First-principles data

[DFT (PBEsol)] TaCaN2 in R-3m: cell volume (hexagonal axes, Z = 3) = 141.5 Å³
[r2SCAN meta-GGA] GaAl2As3 in Cmc21: unit cell volume = 548.4 Å³, number of atoms in the cell = 24, volume per atom = 22.85 Å³
[r2SCAN meta-GGA] SnInCu10 in C2/m: unit cell volume = 314.1 Å³, number of formula units Z = 2, volume per atom = 13.09 Å³
[r2SCAN meta-GGA] Pd2AgAuH2 in Cmmm: cell volume V = 139.6 Å³, number of atoms in the cell = 12
[PET-OMat-S (machine-learned potential)] WCr2N3 in P-6m2: volume of the conventional unit cell = 54.12 Å³, number of atoms in the cell = 6
[r2SCAN+rVV10] Co2ScCSi in Fmm2: unit cell volume (Z = 4) = 219.4 Å³
[r2SCAN+rVV10] ZnNiLaGe in R3m: unit-cell volume (hexagonal axes, Z = 3) = 233.2 Å³
[r2SCAN meta-GGA] V2MnCo in P4/mmm: cell volume = 47.64 Å³, number of atoms in the cell = 4, volume per atom = 11.91 Å³
[r2SCAN meta-GGA] YScAu2Si2 in P-6m2: cell volume = 113.2 Å³, number of formula units Z = 1, volume per atom = 18.87 Å³
[r2SCAN meta-GGA] Ca2RhZn6 in P-3m1: volume of the conventional unit cell (Z = 1) = 160.7 Å³
[HSE06 hybrid DFT] GaPdZr in P-6m2: cell volume V (3 atoms) = 51.72 Å³, volume per atom = 17.24 Å³
[r2SCAN meta-GGA] Pb2Ru2Gd in I4/mmm: cell volume V (Z = 2) = 227.2 Å³
[revPBE] ScCu2 in I4/mmm: unit-cell volume (Z = 2) = 94.02 Å³
[r2SCAN meta-GGA] V3TiC2As2 in P3m1: cell volume V = 96.88 Å³, number of formula units Z = 1
[r2SCAN meta-GGA] ordered Hf0.5Zr0.5Tc in Fm-3m: cell volume V (16 atoms) = 278.2 Å³
[r2SCAN meta-GGA] SnHg2GeAs4 in I-4: volume of the unit cell = 431.1 Å³, number of formula units Z = 2
[DFT (PBE)] ZrHf3CN3 in I4mm: unit cell volume = 193.0 Å³, number of formula units Z = 2, volume per atom = 12.06 Å³
[r2SCAN meta-GGA] CaSi2O5 in P-1: unit cell volume (32 atoms) = 330.2 Å³, volume per atom = 10.32 Å³
[DFT (PBE)] Os6V7C8 in P6/m: volume of the unit cell = 215.9 Å³, number of formula units Z = 1
[r2SCAN meta-GGA] W2La2O9 in Pbcn: unit-cell volume = 730.6 Å³, number of formula units Z = 4
[HSE06 hybrid DFT] SnPtRhMn in F-43m: unit cell volume (16 atoms) = 256.0 Å³
[HSEsol+SOC] Ba3S in Cmme: volume of the unit cell (16 atoms) = 689.1 Å³
[GFN1-xTB (tight binding)] InGa2N3 in C2221: conventional cell volume (24 atoms) = 338.9 Å³
[DFT (PBE)] ilmenite-type lithium metatantalate in R-3: unit cell volume (hexagonal axes, Z = 6) = 347.9 Å³, volume per atom = 11.60 Å³
[DFT (PBEsol)] Y5Si3 in P63/mcm: unit cell volume (Z = 2) = 381.6 Å³
[DFT (PBEsol)] Al5Zn2Ba in Immm: unit cell volume = 313.1 Å³, number of formula units Z = 2, volume per atom = 19.57 Å³
[HSEsol] Tb3Fe5O12 in Ia-3d: unit-cell volume (Z = 8) = 1854 Å³
[DFT (PBEsol)] SnPbOH2 in Pmmn: conventional cell volume (Z = 4) = 313.0 Å³, volume per atom = 15.65 Å³
[r2SCAN meta-GGA] CdCaO2 in P4/nmm: cell volume V (8 atoms) = 107.0 Å³, volume per atom = 13.37 Å³
[MACE-MPA-0 (machine-learned potential)] layered perovskite SRO214 in I4/mmm: cell volume V = 196.8 Å³, number of atoms in the cell = 14
[DFT-LDA] aluminium nitride (AlN) in Fm-3m: volume of the unit cell = 64.76 Å³, number of formula units Z = 4
[revPBE] InCu3O2 in Pmma: conventional cell volume = 198.3 Å³, number of formula units Z = 2